According to MACE-MPA-0 (machine-learned potential), Fe5Co3 [Im-3m] has a unit cell volume (Z = 2) of 187.2 Å³ and a volume per atom of 11.70 Å³.

According to r2SCAN, Li5Ti3O8 [#22] has a cell volume V of 566.4 Å³ and a number of formula units Z of 4.

According to r2SCAN+D3(BJ)-ATM, Cd3Be3S2Se4 [#156] has a volume of the unit cell of 256.3 Å³ and a number of atoms in the cell of 12.

At the MACE-MPA-0+D3(BJ) (machine-learned potential) level, Zn2In4Se7S [#6] shows a unit cell volume of 366.5 Å³, a number of atoms in the cell of 14 and a volume per atom of 26.18 Å³.